Simulation summary

Mg$_2$IrCu$_3$ intermetallic in R$\bar{3}$m by LDA => volume of the unit cell (hexagonal axes) 251.0 Å³, number of atoms in the cell 18